Simulation summary

- NaBeP (sodium beryllium phosphide) (P6<sub>3</sub>/mmc): HSE06 electron complexity factor (HSE06) 8, HSE06 electron effective mass along the lightest direction 0.52 m_e, HSE06 conduction-band effective mass in the heavy-mass direction 0.68 m_e, min[E<sub>CB2</sub>(k) − E<sub>CB1</sub>(k)] for k near the CBM (HSE06) 0.41 eV, assured Fermi surface complexity factor for electrons from HSE06 8, assured conduction-band density of states effective mass at the HSE06 level 2.26 m_e